At the r²SCAN+rVV10 level, the Ir(111)/LaScO3(010) interface shows a spacing of 2.06 Å.

At the r²SCAN+rVV10 level, Ni(111) on NiSi(011) (MnP structure) shows a spacing of 1.63 Å.

At the r²SCAN+rVV10 level, the Re(0001)/HfSiO4(100) interface shows a spacing of 2.08 Å.

According to r²SCAN+rVV10, the Sn(100)/CaMoO4(112) interface has a spacing of 2.05 Å.

At the r²SCAN+rVV10 level, Cr(110) on C(0001) (graphite structure) shows a spacing of 2.21 Å.

At the r²SCAN+rVV10 level, Cu(111) on VC(110) (rock salt structure) shows a spacing of 1.85 Å.

At the r²SCAN+rVV10 level, the Ta(110)/Pd2Si(11−21) interface shows a spacing of 2.02 Å.

At the r²SCAN+rVV10 level, the Sc(0001)/BaF2(111) interface shows a spacing of 1.94 Å.

At the r²SCAN+rVV10 level, Pt(001) on Sr-ended SrZrO3(010) (orthorhombic perovskite structure) shows a spacing of 2.37 Å.

According to r²SCAN+rVV10, the Pt(001)/CaWO4(001) interface has a spacing of 1.89 Å.

At the r²SCAN+rVV10 level, the Ir(001)/Sr-terminated SrHfO3(010) interface shows a spacing of 2.28 Å.

According to r²SCAN+rVV10, the Ru(0001)/TeO2(100) interface has a spacing of 2.08 Å.

At the r²SCAN+rVV10 level, the Rh(001)/KTaO3(110) interface shows a spacing of 1.56 Å.

According to r²SCAN+rVV10, the Ru(0001)/Li2O(110) interface has a spacing of 2.31 Å.

According to r²SCAN+rVV10, the Pd(111)/WO3(−101) interface has a spacing of 1.80 Å.

According to r²SCAN+rVV10, CuPd(110) on Mg-ended KMgF3(001) (cubic perovskite structure) has a spacing of 2.56 Å.